{"compound": "I2TeTh", "space_group": "C2/m, #12", "method": "r²SCAN+D4", "energy change ΔE on giving off solid I [eV per atom]": 1.24}